Simulation summary

ordered Cd0.6Zn0.4Te (Imm2, #44) by MACE-MPA-0 (machine-learned potential) => unit-cell volume 676.3 Å³, number of atoms in the cell 20
Hg2Zn6S7Se (P3m1) by MACE-MPA-0 (machine-learned potential) => unit-cell volume 355.5 Å³, number of atoms in the cell 16
antiperovskite Cr3GaN (Pm-3m, #221) by SevenNet-0 (machine-learned potential) => unit-cell volume 56.04 Å³, number of formula units Z 1
Sr2ZnO2I2 (C2/m, #12) by DFT-LDA => unit-cell volume (Z = 2) 320.3 Å³, volume per atom 22.88 Å³
Hf5Se6Te4 (P3m1, #156) by rev-vdW-DF2 => unit-cell volume 401.5 Å³, number of formula units Z 1, volume per atom 26.76 Å³
ZrNb2MoN4 (P3m1, #156) by DFT (PBEsol) => unit-cell volume 85.49 Å³, number of atoms in the cell 8
Co2S3 (R3, #146) by r2SCAN meta-GGA => unit-cell volume (hexagonal axes, Z = 6) 487.8 Å³
Sc7In2N7 (I4/mmm) by DFT (PBEsol) => unit-cell volume 418.6 Å³, number of atoms in the cell 32
CdGaAlS4 (I-4, #82) by r2SCAN meta-GGA => unit-cell volume 319.6 Å³, number of formula units Z 2
L10 NiPt by MEAM (force field) => unit-cell volume (Z = 1) 25.99 Å³, volume per atom 12.99 Å³
CsV2CTe2 (P4/mmm, #123) by r2SCAN meta-GGA => unit-cell volume 149.1 Å³, number of atoms in the cell 6
Ti3RhGe2 (Immm, #71) by r2SCAN meta-GGA => unit-cell volume (12 atoms) 188.2 Å³
Nb2Mo2CN2 (Imm2, #44) by optB88-vdW => unit-cell volume (14 atoms) 163.5 Å³
CaIn2O4 (Cmcm, #63) by HSE06 hybrid DFT => unit-cell volume 353.2 Å³, number of atoms in the cell 28
YNi2As2 (P4/nmm) by r2SCAN meta-GGA => unit-cell volume 158.9 Å³, number of atoms in the cell 10
AlCl3 (C2/m, #12) by r²SCAN+D3(BJ) => unit-cell volume 350.8 Å³, number of atoms in the cell 16
InAl2P3 (Cm) by GFN1-xTB (tight binding) => unit-cell volume 552.4 Å³, number of formula units Z 4
PrCo2B2C (I4/mmm, #139) by r2SCAN meta-GGA => unit-cell volume 138.1 Å³, number of formula units Z 2, volume per atom 11.51 Å³
NaLi2LaSb2 (P-3m1, #164) by DFT (PBEsol) => unit-cell volume 143.1 Å³, number of formula units Z 1
Cu2Ga2SeS3 (C2, #5) by DFT (PBEsol) => unit-cell volume 304.7 Å³, number of formula units Z 2
HAsO2 (Pna21) by r²SCAN+D4 => unit-cell volume (Z = 4) 201.9 Å³, volume per atom 12.62 Å³
Lu3MoO (R-3c, #167) by DFT (PBEsol) => unit-cell volume (hexagonal axes, 30 atoms) 557.0 Å³
Ga7PSb6 (I-4m2, #119) by SevenNet-0 (machine-learned potential) => unit-cell volume (Z = 2) 798.1 Å³
BaSr4Mg (Amm2) by PET-OMat-S (machine-learned potential) => unit-cell volume (12 atoms) 599.2 Å³, volume per atom 49.93 Å³
PbZn2O4 (Cmmm, #65) by r²SCAN+U => unit-cell volume (14 atoms) 171.8 Å³
TaSbO5 (I4mm, #107) by SevenNet-0 (machine-learned potential) => unit-cell volume (14 atoms) 263.9 Å³, volume per atom 18.85 Å³
ScHf2Rh (Immm) by r2SCAN meta-GGA => unit-cell volume (8 atoms) 159.1 Å³
Y2Se3 (P-3m1) by CHGNet 0.3.0 (machine-learned potential) => unit-cell volume (5 atoms) 133.2 Å³
Cu2HgSiS4 (Pmn21) by r²SCAN+rVV10 => unit-cell volume 303.4 Å³, number of atoms in the cell 16, volume per atom 18.96 Å³
cubic perovskite LiWO3 (Pm-3m, #221) by optB86b-vdW => unit-cell volume 58.61 Å³, number of formula units Z 1
TlAlO2 (P6_3/mmc, #194) by r2SCAN meta-GGA => unit-cell volume (Z = 2) 100.2 Å³
TiSnS2Se2 (P-3m1, #164) by HSE06+D3(BJ) => unit-cell volume (6 atoms) 128.2 Å³